DFT results

At the r²SCAN level, rhombohedral IrMgSr3O6 in R-3c shows a heat capacity at constant volume (50 K) of 38 J/(mol K), a heat capacity at constant volume (100 K) of 107 J/(mol K), a heat capacity at constant volume (200 K) of 189 J/(mol K), a heat capacity at constant volume (298 K) of 227 J/(mol K), a heat capacity at constant volume (600 K) of 261 J/(mol K) and a heat capacity at constant volume (1000 K) of 270 J/(mol K). At the r²SCAN level, cubic IrV6Sb in Pm-3 shows a ΔE_hull of 83 meV per atom, a cohesive energy of 5.05 eV per atom, a DOS(E_F) of 1.03 per eV per atom, an unrenormalized Sommerfeld coefficient γ_0 of 19.44 mJ/(mol K²), a density of 9.08 g/cm³ and a spin-orbit-corrected formation energy per atom of -0.343 eV per atom. According to r²SCAN, TiFeRuGa in I-4m2 has a ΔE_hull of 89 meV per atom, a cohesive energy of 5.05 eV per atom, a DOS(E_F) of 0.27 per eV per atom, an unrenormalized Sommerfeld coefficient γ_0 of 2.52 mJ/(mol K²) and a density of 8.51 g/cm³. According to r²SCAN, tetragonal Pd2Y5Sb in I4/mcm has a ΔE_hull of 4 meV per atom, a cohesive energy of 4.75 eV per atom, a DOS(E_F) of 0.63 per eV per atom, an unrenormalized Sommerfeld coefficient γ_0 of 11.84 mJ/(mol K²), a density of 6.29 g/cm³ and a spin-orbit-corrected formation energy per atom of -0.830 eV per atom.